{"compound": "NbSiSeBr7", "space_group": "C2, No. 5", "method": "r2SCAN+D4", "unit cell volume (40 atoms) [Å³]": 1266}
{"compound": "BaCaSbBr", "space_group": "R-3m, No. 166", "method": "LAK", "unit-cell volume (hexagonal axes) [Å³]": 959.7, "number of atoms in the cell": 24}
{"compound": "SnSSe", "space_group": "P63mc, No. 186", "method": "optB88-vdW", "volume of the unit cell [Å³]": 152.4, "number of atoms in the cell": 6}
{"compound": "In2WO7", "space_group": "I4/m, No. 87", "method": "r2SCAN+rVV10", "conventional cell volume (80 atoms) [Å³]": 1106, "volume per atom [Å³]": 13.83}
{"compound": "HfTiRh2Sb2", "space_group": "I-42d, No. 122", "method": "r²SCAN", "unit cell volume (24 atoms) [Å³]": 474.0}
{"compound": "Pd8SiP2", "space_group": "C2/m, No. 12", "method": "r²SCAN", "conventional cell volume [Å³]": 316.4, "number of formula units Z": 2}
{"compound": "AcRuO3", "space_group": "Pnma, No. 62", "method": "r²SCAN", "cell volume V (20 atoms) [Å³]": 261.6, "volume per atom [Å³]": 13.08}
{"compound": "HfZrSe4", "space_group": "P4/mmm, No. 123", "method": "PBE+rVV10L", "unit cell volume [Å³]": 140.6, "number of atoms in the cell": 6}
{"compound": "CsNaH2O2", "space_group": "Pm, No. 6", "method": "SevenNet-0 (machine-learned potential)", "cell volume (6 atoms) [Å³]": 115.7, "volume per atom [Å³]": 19.29}
{"compound": "TaCo6Al5", "space_group": "Cmmm, No. 65", "method": "MACE-MPA-0 (machine-learned potential)", "volume of the unit cell [Å³]": 290.5, "number of formula units Z": 2}
{"compound": "La4ThBi5", "space_group": "I4/m, No. 87", "method": "r2SCAN+rVV10", "volume of the conventional unit cell [Å³]": 713.2, "number of formula units Z": 2, "volume per atom [Å³]": 35.66}
{"compound": "Pd2Sb", "space_group": "I4/mmm, No. 139", "method": "r²SCAN", "cell volume V [Å³]": 215.0, "number of atoms in the cell": 12}